With r²SCAN+rVV10, we obtain for SrLaSe2F in P4/nmm a nearest neighbours (Sr–F) of 2.50 Å and a nearest neighbours (La–Se) of 2.73 Å.

Calculations on BaLa4Si3O13 in P63 with r²SCAN yield a bulk modulus of 121 GPa.

With r²SCAN+rVV10 with HSE06 band edges, we obtain for Pnma SrCaSi(001) on a Pm-3m TlCl(110) substrate a valence offset (film less substrate) of 2.26 eV and a conduction offset (film less substrate) of 0.83 eV.

With GW (G0W0 from PBEsol), we obtain for RbCsSc2S4 in P-6m2 a theoretical band gap of 3.2 eV.

With r²SCAN, we obtain for a (0001)-oriented Ce2N2Se surface in P-3m1 (terminated by a half layer of Se over Ce, from the bulk band edges) a surface ionization energy of 6.4 eV.

With HSE06, we obtain for Ru3BiSb5 in Pmn21 a theoretical band gap of 0.4 eV.

With r²SCAN, we obtain for δ′-Ti2N (under biaxial strain of +1% in the (001) plane) a density of states within about 0.2 eV of the Fermi level of 0.441 states/eV per atom, an energy relative to the unstrained cell of 3.657 meV/atom and a mean in-plane stress, positive in tension of 4.490 GPa.

With PET-OMat-S (machine-learned potential), we obtain for Ga2AlB2P5 in R3m (on the lattice of Ga2AlB2As5) a lowest optical phonon at the zone centre (negative if imaginary) of 66.42 cm⁻¹.

With PBEsol, we obtain for MnRh2SeO8 in P2/m a density of states within about 0.4 eV of the Fermi level of 0.465 states/eV per atom, a spin polarisation near the Fermi level of 19.95 % and a largest spin moment on one atom of 2.259 μB.

With r²SCAN, we obtain for Ta2Pd6Pt in C2/m a mean interband ε2 from 800 to 2500 nm of 41.

With r²SCAN, we obtain for FePt2Cu in I4/mmm a plasma frequency of 6.23 eV, a rms Fermi velocity of 7.13 ×10⁵ m/s, a resistivity times mean free path of 10.2 ×10⁻¹⁶ Ω m², a lowest plasma frequency of 5.84 eV, a highest plasma frequency of 6.97 eV and a resistivity times mean free path along best axis of 7.77 ×10⁻¹⁶ Ω m².

With r²SCAN+rVV10, we obtain for CsLaCdSe3 in Cmcm an energy above hull of 0.0 meV/atom, a cohesive energy of 4.06 eV/atom and a density of 5.15 g/cm³.

Calculations on BaIrF6 in R-3 with r²SCAN (remark: the magnetic order is undecided) yield a largest atomic moment of 0.51 μB, a magnetisation of 0.10 T and a lead of parallel spins over the best other order of 0.0 meV per magnetic atom.

Calculations on a PtGe/Si(110) Schottky junction with r²SCAN with HSE06 band edges yield an electron barrier of 0.72 eV and a hole barrier of 0.40 eV.

Calculations on electron transport in SrGaAsO in P63mc with r²SCAN + spin-orbit coupling yield a highest power factor over relaxation time (300 K) of 12 ×10¹⁰ W/(m K² s), a highest power factor over relaxation time (600 K) of 43 ×10¹⁰ W/(m K² s) and a highest power factor over relaxation time (900 K) of 83 ×10¹⁰ W/(m K² s).

With PBEsol, we obtain for SrCa2Au3 in P4/mmm (on the lattice of SrCa2Zn3) a resistivity from phonons at 300 K (in the basal plane) of 15.45 μΩ cm, a resistivity from phonons at 300 K (along c) of 19.14 μΩ cm, an electron-phonon coupling constant λ of 0.419 and an electrons' mean free path at 300 K of 6.986 nm.

Calculations on FeIrO4 in I41md with r²SCAN (remark: doubtful) yield a volume of 10 Å³ per atom.

Calculations on SrCaCu4Ge2 in P-6m2 with r²SCAN (remark: metallic, and in good metals electrons carry most of the heat) yield a bulk over shear modulus of 1.87, a longitudinal sound speed of 4.44 km/s, a transverse sound speed of 2.48 km/s, a mean sound speed of 2.76 km/s, a Debye temperature of 307 K and a minimum lattice thermal conductivity of 0.73 W/(m K).

With r²SCAN, we obtain for Eu2MoO4(AsO4) in I-4 a magnetic moment of 1.1 μB per atom.

Calculations on the H(i) defect in RbCu2VS4 in Ama2 (under the most favorable growth conditions for the defect) with r²SCAN with HSE06 band edges yield a formation energy with Fermi level at valence band top (charge +1) of 0.55 eV, a formation energy with Fermi level at valence band top (charge 0) of 1.51 eV and a formation energy with Fermi level at valence band top (charge -1) of 3.73 eV.

Calculations on Sc2Sn3 in Fdd2 with r²SCAN yield a unscreened plasma energy of free electrons of 3.16 eV, a least unscreened plasma energy over polarisations of 2.91 eV, a lowest plasmon of 14.37 eV, a plasmonic quality −ε1/ε2 at 633 nm of 0.11, a sunlight absorbed by an opaque piece of 37 % and a daylight through a 10 nm film of 18 %.

Calculations on Al2BiSbTe4 in P2/m (under 2 GPa pressure) with PBEsol yield a density of states within about 0.2 eV of the Fermi level of 0.438 states/eV per atom.

With r²SCAN, we obtain for NiPd2Pt2 in R-3m a theoretical band gap with spin-orbit coupling of 0.00 eV.

Calculations on Ga4SbAs3 in P63mc (in the unit cell of Ga4SbP3) with LDA yield a theoretical band gap of 0.5 eV. When GaAs0.75Sb0.25 (alloy, F-43m) is measured, the band gap is 1.08 eV (film, 300 K, photoemission).